Computed values

[r²SCAN] NaCaTiTaO6 (Pc): cell volume (Z = 2) = 228.6 Å³
[r²SCAN] GeTi2C2Sn (I-4m2): cell volume (12 atoms) = 205.8 Å³, volume per atom = 17.15 Å³
[PET-OMat-S (machine-learned potential)] willemite-II silicon nitride (I-43d, No. 220): cell volume (Z = 4) = 273.3 Å³, volume per atom = 9.762 Å³
[GAM] Mg5NiIn (P4/mmm, No. 123): cell volume (Z = 1) = 146.1 Å³
[GGA-PBEsol] TaNb2WC4 (Pmm2, No. 25): cell volume = 88.50 Å³, number of atoms in the cell = 8
[PET-OMat-S (machine-learned potential)] HgZnTe2 (P-4m2, No. 115): cell volume = 132.2 Å³, number of formula units Z = 1, volume per atom = 33.06 Å³
[GGA-PBE] EuGa2S2Se2 (Pm, No. 6): cell volume = 353.9 Å³, number of atoms in the cell = 14
[PBE+U] AgCoSn2O6 (C222): cell volume = 405.0 Å³, number of atoms in the cell = 20, volume per atom = 20.25 Å³
[SevenNet-l3i5 (machine-learned potential)] PbLa2ZrO6 (I-42m, No. 121): cell volume (20 atoms) = 343.9 Å³
[MACE-MPA-0 (machine-learned potential)] LuNbO4 (P21): cell volume (12 atoms) = 144.1 Å³
[r²SCAN] HfTi5N5 (C2/m, No. 12): cell volume (22 atoms) = 236.9 Å³
[r²SCAN+rVV10] La13P12Br3 (I4/m, No. 87): cell volume (56 atoms) = 1687 Å³
[GAM] HgCd4STe4 (R3m): cell volume (hexagonal axes) = 1088 Å³, number of formula units Z = 3
[GFN1-xTB (tight binding)] GaAl4P2As3 (Imm2): cell volume = 435.9 Å³, number of atoms in the cell = 20
[GGA-PBEsol] PtRhAl2 (Fm-3m, No. 225): cell volume = 219.6 Å³, number of formula units Z = 4
[r²SCAN+rVV10] Zn2TeSe (Pna21, No. 33): cell volume = 402.7 Å³, number of atoms in the cell = 16, volume per atom = 25.17 Å³
[r²SCAN] VCo2Ni (R-3m, No. 166): cell volume (hexagonal axes, Z = 9) = 391.3 Å³
[r²SCAN] MgCuAl4 (Cmcm, No. 63): cell volume (Z = 4) = 401.0 Å³
[GGA-PBE] A15 Nb3Ga (Pm-3n, No. 223): cell volume (Z = 2) = 139.0 Å³
[r²SCAN] WPt3Cu2 (P4/mmm, No. 123): cell volume (Z = 1) = 84.67 Å³, volume per atom = 14.11 Å³
[HSE] antimony trioxide (Fd-3m, No. 227): cell volume = 1522 Å³, number of formula units Z = 16, volume per atom = 19.02 Å³
[OFR2] Zr2Sn (P63/mmc, No. 194): cell volume (Z = 2) = 129.9 Å³
[r²SCAN] chalcopyrite lithium thioindate (I-42d, No. 122): cell volume (16 atoms) = 365.1 Å³
[r²SCAN+U] CaCoF5 (C2/c): cell volume = 397.9 Å³, number of formula units Z = 4